First-principles data

At the r2SCAN+SOC level, Ta5Mo in P-3m1 shows a unit cell volume (6 atoms) of 105.5 Å³.

At the r2SCAN+rVV10 level, K2NiSe2 in Immm shows a unit cell volume (Z = 2) of 250.4 Å³.

At the r2SCAN+rVV10 level, C4H2O4 in P21/m shows a unit cell volume of 187.0 Å³ and a number of formula units Z of 2.

According to HSE06, LiRhS2 in P-3m1 has a unit cell volume of 62.22 Å³ and a number of atoms in the cell of 4.

At the HSE06 level, CsSbS2 in R-3m shows a unit cell volume (hexagonal axes, Z = 3) of 348.4 Å³ and a volume per atom of 29.04 Å³.

At the r2SCAN level, NiPtO2(OH)2 in Fdd2 shows a unit cell volume of 526.1 Å³, a number of formula units Z of 8 and a volume per atom of 8.220 Å³.

At the PBEsol level, Zr3AlC in Pm-3m shows a unit cell volume (5 atoms) of 89.75 Å³.

At the r2SCAN level, B2NAs in P-4m2 shows a unit cell volume (4 atoms) of 38.28 Å³ and a volume per atom of 9.571 Å³.

According to MACE-MPA-0 (machine-learned potential), CoAl5 in P4/mmm has a unit cell volume (6 atoms) of 88.47 Å³.

According to PBEsol, Pb5SSe2Te2 in R3m has a unit cell volume (hexagonal axes, 60 atoms) of 1783 Å³ and a volume per atom of 29.71 Å³.

At the r2SCAN level, Al5P4As in R-3m shows a unit cell volume (hexagonal axes) of 494.9 Å³ and a number of atoms in the cell of 30.

According to r2SCAN+D3(BJ)-ATM+SOC, Ta2NbSi in Ama2 has a unit cell volume of 262.7 Å³ and a number of formula units Z of 4.

At the r2SCAN+rVV10 level, Tl2Hg3S4 in C2 shows a unit cell volume of 965.2 Å³ and a number of formula units Z of 4.

According to PET-MAD-S 1.6 (machine-learned potential), Tl3BiTe4 in I4/mmm has a unit cell volume of 540.6 Å³, a number of atoms in the cell of 16 and a volume per atom of 33.78 Å³.

According to PET-MAD-S 1.6 (machine-learned potential), Mg3ZnO4 in P4/mmm has a unit cell volume of 75.16 Å³, a number of formula units Z of 1 and a volume per atom of 9.395 Å³.

According to r2SCAN, CaNi2GeP in I4mm has a unit cell volume (Z = 2) of 152.2 Å³.

According to HISS, Pd3Si in Pm-3m has a unit cell volume of 56.08 Å³ and a number of atoms in the cell of 4.

At the vdW-DF-cx level, Tl6SI4 in P4/mnc shows a unit cell volume (22 atoms) of 785.8 Å³.

At the r2SCAN+U+rVV10 level, NaFe2I8 in C2/m shows a unit cell volume (Z = 2) of 865.7 Å³.

At the PBEsol level, Au shows a unit cell volume of 67.99 Å³, a number of atoms in the cell of 4 and a volume per atom of 17.00 Å³.

At the SevenNet-l3i5+D3(BJ) (machine-learned potential) level, dehydroxylated pyrophyllite (Al2Si4O11) in P-1 shows a unit cell volume (Z = 1) of 223.0 Å³.

At the r2SCAN level, AgInGa5 in P4/mmm shows a unit cell volume (Z = 1) of 138.4 Å³.

According to PBEsol, Cu2CdPbS2Se2 in C2 has a unit cell volume of 369.4 Å³ and a number of atoms in the cell of 16.

At the r2SCAN level, CsB2C12 in P6/m shows a unit cell volume (Z = 1) of 239.7 Å³.

At the r2SCAN+rVV10 level, Cu5TeS4 in P-3m1 shows a unit cell volume of 359.2 Å³ and a number of formula units Z of 2.

At the PBEsol level, RuNiCuAl3 in P3m1 shows a unit cell volume (6 atoms) of 75.83 Å³ and a volume per atom of 12.64 Å³.

At the r2SCAN+rVV10 level, HgGeAsBr in P3m1 shows a unit cell volume (4 atoms) of 107.1 Å³ and a volume per atom of 26.78 Å³.

At the MACE-MPA-0 (machine-learned potential) level, MgCdSn2O4 in Amm2 (remark: doubtful: it relaxed to a cell whose proportions differ from the given one's by over 8%) shows a unit cell volume of 271.7 Å³ and a number of formula units Z of 2.

According to rev-vdW-DF2, NbS2 in R-3m has a unit cell volume (hexagonal axes, Z = 3) of 175.6 Å³.

At the Stillinger-Weber (force field) level, CdHgSeTe in P3m1 shows a unit cell volume of 122.7 Å³ and a number of atoms in the cell of 4.

At the r2SCAN level, CaBi2Ta2O9 in Cmc21 shows a unit cell volume (56 atoms) of 749.8 Å³.

At the LDA level, Cs2FeCdC6N6 in Fm-3m shows a unit cell volume of 1170 Å³ and a number of atoms in the cell of 64.